C24H26Br2Si2 [P-1] by r2SCAN+rVV10 -> mean atoms-in-molecules (AIM) charge on Si 2.96 e, mean atoms-in-molecules (AIM) charge on C -0.28 e, mean atoms-in-molecules (AIM) charge on Br -0.10 e
orthorhombic Pt$_{3}$Si by r2SCAN with spin–orbit coupling (remark: The undoped crystal's own electrons and holes change the coefficient by 10 μV/K or more up to 10²¹ per cm³ at 300 K, up to 10²¹ at 600 K and up to 10²¹ at 900 K, and the second set's often at heavier doping and lower temperature too. Those values hang on the overlap, and on giving electrons and holes the same relaxation time) -> intrinsic Seebeck coefficient at room temperature 4 uV/K, intrinsic Seebeck coefficient at 600 K 6 uV/K, intrinsic Seebeck coefficient at 900 K 4 uV/K
monoclinic KSH [P2$_{1}$/m] by r2SCAN -> m$_{e}$* 0.44 m_e
cubic AlZn$_{7}$ [Fm-3m], silicon replacing aluminum (Si$_\text{Al}$), 1 of 4 replaced by HSE06 -> near-Fermi-level density of states (DOS, window half-width ≈ 0.4 eV) 0.277 states/eV per atom
trigonal SnAuPdLa [P-3m1] by HSE06 -> calculated electronic band gap 0.0 eV
MgCdSTe [R3m] by LDA -> formation energy -0.8 eV atom⁻¹
Ge$_{0.87}$Si$_{0.13}$O$_{2}$ glass by r2SCAN+rVV10 (remark: a learned potential made the glass; this method failed its lab check; its conductivities tend to be low) -> Allen-Feldman thermal conductivity at 600 K 0.633 W/mK
monoclinic InZnTi$_{3}$ [C2/m] by r2SCAN -> mean atoms-in-molecules (AIM) charge on Ti 0.72 e, mean atoms-in-molecules (AIM) charge on Zn -1.00 e, mean atoms-in-molecules (AIM) charge on In -1.17 e
tetragonal CuRhMo$_{2}$ [P4/mmm] by PET-OMAD-S (machine-learned potential) -> min. optical phonon freq. at Γ (imag. as negative) 134.7 cm^-1
orthorhombic HfFeF$_{6}$ [Immm] by r2SCAN+U -> mean atomic volume 17 A^3/atom
C15 Pt$_{2}$Ca, (100)-oriented surface, half a layer of Ca termination above 2 Pt by r2SCAN -> outward shift δz of outer Ca atoms with respect to mid-slab -0.19 Å
orthorhombic CeSrO$_{2}$Br [Cmc2$_{1}$] by r2SCAN+U shifted to the HSE06 gap -> refractive index n (λ → ∞) 1.87, high-frequency dielectric constant 3.50, optical constant n at 589 nm 1.92, long-wavelength Δn 0.072, 589 nm birefringence 0.089, direct optical absorption onset E$_{onset}$ at 1 μm⁻¹ 2.87 eV
NbOBr2 [C2] by r2SCAN+rVV10 and r2SCAN (remark: signs depend on the cell's orientation) -> piezoelectric tensor component e$_{14}$ 0.03 C/m², piezoelectric tensor component e$_{16}$ -0.02 C/m², piezoelectric tensor component e$_{21}$ 0.03 C/m², piezoelectric tensor component e$_{22}$ -5.36 C/m², piezoelectric tensor component e$_{23}$ 0.12 C/m², piezoelectric tensor component e$_{25}$ -0.02 C/m²
CaPt3P [P4/nmm] by r2SCAN -> Ca 3d partial density of states at the Fermi level per eV per Ca atom 0.10, Pt 5d partial density of states at the Fermi level per eV per Pt atom 0.44, P 3p partial density of states at the Fermi level per eV per P atom 0.54
tetragonal Zn$_{3}$TiZr$_{12}$ [P4/mmm] by r2SCAN -> ε$_{2}$ at 0.5 eV excluding the intraband (Drude) term 96, ε$_{2}$ at 0.75 eV excluding the intraband (Drude) term 72, ε$_{2}$ at 1 eV excluding the intraband (Drude) term 58, ε$_{2}$ at 1.25 eV excluding the intraband (Drude) term 45, ε$_{2}$ at 1.5 eV excluding the intraband (Drude) term 35, ε$_{2}$ at 2 eV excluding the intraband (Drude) term 22
tetragonal V$_{4}$Ag$_{2}$CaO$_{12}$ [P4/nbm] by r2SCAN shifted to the HSE06 gap -> ordinary refractive index at 589 nm 2.27, refractive index for 589 nm light polarised parallel to the c-axis 2.41